Computed values

tetragonal CaIr2Ge2 (I4/mmm) was studied in r2SCAN, where its density equals 10.56 g/cm³, its energy above competing phases equals -99 meV/atom, its cohesive energy equals 5.55 eV/atom and its states at Fermi level equals 0.25 per eV per atom.
orthorhombic Th2Ru2Sn (Cmmm) (spin-paired calculation) was studied in r2SCAN, where its density equals 11.12 g/cm³, its cohesive energy equals 6.16 eV/atom and its states at Fermi level equals 0.541 per eV per atom.
orthorhombic nitrosyl iodide (Pnma) was studied in r2SCAN+D4, where its density equals 3.56 g/cm³ and its energy above competing phases equals 295 meV/atom.
rhombohedral Mn6RuOs (R-3m) was studied in r2SCAN, where its density equals 9.21 g/cm³, its cohesive energy equals 4.30 eV/atom and its states at Fermi level equals 0.59 per eV per atom.